First-principles data

Calculations on n-type conduction in CsC₂N₅ [C2/c] with HSE06 + spin-orbit coupling yield a Seebeck coefficient at 600 K (doping 1e+18 per cm³) of -750 μV/K, a Seebeck coefficient at 600 K (doping 1e+19 per cm³) of -552 μV/K, a Seebeck coefficient at 600 K (doping 1e+20 per cm³) of -354 μV/K and a Seebeck coefficient at 600 K (doping 1e+21 per cm³) of -156 μV/K.